Calculated properties

Within r²SCAN shifted to the HSE06 gap, elpasolite Rb2KInF6 is found to have an onset of direct absorption at 10 per μm of 8.48 eV, a direct absorption at 589 nm of 0.00 per μm and an efficiency of an ideal solar cell 0.5 μm thick by direct absorption of 0.0 %. Within r²SCAN+rVV10 shifted to the HSE06 gap, Rb2LiInBr6 [Fm-3m] is found to have an onset of direct absorption at 10 per μm of 4.11 eV, a direct absorption at 589 nm of 0.00 per μm and an efficiency of an ideal solar cell 0.5 μm thick by direct absorption of 1.7 %. Within r²SCAN+rVV10 shifted to the HSE06 gap, C18H13N3O3 [P-1] is found to have an onset of direct absorption at 10 per μm of 2.13 eV and an efficiency of an ideal solar cell 0.5 μm thick by direct absorption of 20.9 %. RbMgBO3 [P213] was studied in r²SCAN shifted to the HSE06 gap, where its onset of direct absorption at 10 per μm equals 7.71 eV, its direct absorption at 589 nm equals 0.00 per μm and its efficiency of an ideal solar cell 0.5 μm thick by direct absorption equals 0.0 %. K2CrF8 [C2/m] was studied in r²SCAN shifted to the HSE06 gap, where its onset of direct absorption at 10 per μm equals 4.32 eV, its direct absorption at 589 nm equals 0.00 per μm and its efficiency of an ideal solar cell 0.5 μm thick by direct absorption equals 7.6 %. normal spinel Mg2TiO4 [Fd-3m] was studied in r²SCAN shifted to the HSE06 gap, where its onset of direct absorption at 10 per μm equals 6.44 eV, its direct absorption at 589 nm equals 0.00 per μm and its efficiency of an ideal solar cell 0.5 μm thick by direct absorption equals 0.0 %. double perovskite Ba2CaTeO6 was studied in r²SCAN shifted to the HSE06 gap, where its onset of direct absorption at 10 per μm equals 6.49 eV, its direct absorption at 589 nm equals 0.00 per μm and its efficiency of an ideal solar cell 0.5 μm thick by direct absorption equals 0.0 %. cubic CaSiO3 perovskite [Pm-3m] was studied in r²SCAN shifted to the HSE06 gap, where its onset of direct absorption at 10 per μm equals 8.11 eV, its direct absorption at 589 nm equals 0.00 per μm and its efficiency of an ideal solar cell 0.5 μm thick by direct absorption equals 0.0 %.